- HfMn2Cu3 [P4/mmm]: HSE03 (remark: doubtful: it relaxed to a cell whose proportions differ from the given one's by over 8%) unit cell volume 92.61 Å³, number of atoms in the cell 6
- Ga2Al2As3P [Fmm2]: GFN1-xTB (tight binding) unit cell volume 719.1 Å³, number of atoms in the cell 32
- HfTi3C4 [R-3m]: DFT-r2SCAN unit cell volume (hexagonal axes) 257.8 Å³, number of atoms in the cell 24
- RuMoGeSi3 [P4mm]: PET-OMat-S (machine-learned potential) unit cell volume (Z = 1) 83.53 Å³
- xenon (Xe) [Fm-3m]: SCAN+rVV10 unit cell volume 233.5 Å³, number of atoms in the cell 4
- Ir2Al3 [P-3m1]: DFT-HSE06 unit cell volume 77.00 Å³, number of atoms in the cell 5
- HfNb2N3 [I4/mmm]: optB88-vdW unit cell volume (Z = 2) 136.3 Å³, volume per atom 11.36 Å³
- zinc diphosphide (ZnP2) [R3m]: BEEF-vdW unit cell volume (hexagonal axes, Z = 3) 149.0 Å³
- NaSe [R3m]: DFT-r2SCAN unit cell volume (hexagonal axes, 12 atoms) 306.4 Å³
- Sr4AlTaO8 [Cmmm]: DFT-r2SCAN unit cell volume 378.8 Å³, number of atoms in the cell 28, volume per atom 13.53 Å³
- Ru3Bi5 [P-1]: r2SCAN+rVV10 unit cell volume (Z = 10) 2218 Å³, volume per atom 27.73 Å³
- InGaAlSb3 [Imm2]: PET-OMat-S (machine-learned potential) unit cell volume (Z = 2) 386.2 Å³
- CaNiZnSi [Cmcm]: DFT-r2SCAN unit cell volume 281.1 Å³, number of formula units Z 4
- scandium(III) selenide (Sc2Se3) [Pnma]: rVV10 unit cell volume 435.4 Å³, number of atoms in the cell 20, volume per atom 21.77 Å³
- GaAl3SbAs3 [P3m1]: PET-OMat-S (machine-learned potential) unit cell volume 201.8 Å³, number of formula units Z 1
- TiCoAl [P-62m]: SevenNet-l3i5 (machine-learned potential) unit cell volume 120.8 Å³, number of formula units Z 3, volume per atom 13.42 Å³
- In2O [Pn-3m]: DFT-PBE unit cell volume 132.8 Å³, number of atoms in the cell 6, volume per atom 22.14 Å³
- BaGdO [I4/mmm]: DFT-r2SCAN unit cell volume 859.4 Å³, number of formula units Z 8, volume per atom 35.81 Å³
- Gd2Ag5Al5 [Pmmm]: PBE+U unit cell volume (Z = 1) 233.3 Å³
- Ga5P2As2Sb [R3m]: PET-OMat-S+D3(BJ) (machine-learned potential) unit cell volume (hexagonal axes, 30 atoms) 687.4 Å³, volume per atom 22.91 Å³
- Ba3Sr2CaPd3Ag3 [C2]: MACE-MPA-0 (machine-learned potential) unit cell volume 754.7 Å³, number of formula units Z 2
- Co4RhPt3 [Pmm2]: DFT-r2SCAN unit cell volume 105.0 Å³, number of atoms in the cell 8
- CdSiN2 [I-42d]: DFT-r2SCAN unit cell volume (Z = 4) 189.1 Å³
- NiAs-type chromium antimonide [P63/mmc]: DFT-r2SCAN unit cell volume (4 atoms) 83.52 Å³